First-principles data

Compound; Space group; Method; Result; experimental value
ZnCoAl4O8; #216; r2SCAN+U; "energy above the convex hull 1 meV per atom; density 4.51 g/cm³"; -
CsCrP2O2Se4S; #5; r2SCAN+rVV10; "energy above the convex hull 377 meV per atom; cohesion energy 3.60 eV atom⁻¹; density 3.92 g/cm³"; -
AgPbScF6; #163; r2SCAN; "energy above the convex hull 48 meV per atom; cohesion energy 4.63 eV atom⁻¹; density 5.27 g/cm³; spin-orbit-corrected formation energy per atom -2.923 eV atom⁻¹"; -
Ca2FeSbO6; #87; r2SCAN+U; "energy above the convex hull 38 meV per atom; density 5.00 g/cm³; spin-orbit-corrected formation energy per atom -2.430 eV atom⁻¹"; -
Sn2GeS4; P21/m; r2SCAN+rVV10; "energy above the convex hull 56 meV per atom; cohesion energy 3.75 eV atom⁻¹; density 4.22 g/cm³; spin-orbit-corrected formation energy per atom -0.410 eV atom⁻¹"; -
theta-aluminium oxide; -; r2SCAN; "energy above the convex hull 21 meV per atom; cohesion energy 6.43 eV atom⁻¹; density 3.62 g/cm³"; "density = 3.69 g/cm³ (θ); Al2O3 (phase not stated): cohesive energy = 3076 kJ/mol (298 K, enthalpy of atomisation at 298.15 K)"
VP4O12; C2/c; r2SCAN+U; "energy above the convex hull 19 meV per atom; density 2.91 g/cm³"; -
silver neptunyl(V) selenite; #14; r2SCAN; "energy above the convex hull 15 meV per atom; cohesion energy 4.81 eV atom⁻¹; density 7.03 g/cm³; spin-orbit-corrected formation energy per atom -1.817 eV atom⁻¹"; -